Simulation summary

Experimentally, GeO (amorphous) has a refractive index of 1.78. At the HSE06 hybrid DFT level, GeO [Pbcm] shows a high-frequency dielectric constant of 5.43, a refr. index of 2.33, a birefringence of 0.207, an electronic zero-frequency reflectivity R(0) of 0.160 and an α_el of 4.23 Å³ per formula unit.
According to r2SCAN meta-GGA, Hf2N2S [Immm] has a high-frequency dielectric constant of 7.09, an ε_ion of 18.8, a refr. index of 2.66, a birefringence of 0.435, an electronic zero-frequency reflectivity R(0) of 0.206 and an α_el of 13.3 Å³ per formula unit.
According to HSE06 hybrid DFT, MnP4O11 [P21/c] has a high-frequency dielectric constant of 2.37, a refr. index of 1.54, a birefringence of 0.029, an electronic zero-frequency reflectivity R(0) of 0.045 and an α_el of 16.4 Å³ per formula unit.
According to HSE06 hybrid DFT, Zr2SeS3 [C2/m] has a high-frequency dielectric constant of 7.59, a refr. index of 2.75, a birefringence of 0.877, an electronic zero-frequency reflectivity R(0) of 0.218 and an α_el of 23.8 Å³ per formula unit.
According to HSE06 hybrid DFT, KInP2S7 [C2] has a high-frequency dielectric constant of 4.32, a refr. index of 2.08, a birefringence of 0.278, an electronic zero-frequency reflectivity R(0) of 0.123 and an α_el of 35.4 Å³ per formula unit.
At the r2SCAN meta-GGA level, Al5As3S3 [Pmm2] shows a high-frequency dielectric constant of 6.05, an ε_ion of 2.57, a refr. index of 2.46, a birefringence of 0.088, an electronic zero-frequency reflectivity R(0) of 0.178 and an α_el of 37.7 Å³ per formula unit.
According to HSE06 hybrid DFT, KScF4 [C2/m] has a high-frequency dielectric constant of 1.96, a refr. index of 1.40, a birefringence of 0.010, an electronic zero-frequency reflectivity R(0) of 0.028 and an α_el of 5.81 Å³ per formula unit.
According to r2SCAN meta-GGA, Nd2MgHfO6 [P21/c] has a high-frequency dielectric constant of 4.22, a wavenumber of the lowest optical phonon at the Γ point of 80 cm⁻¹ and a highest Γ-point phonon frequency including LO–TO splitting of 693 cm⁻¹.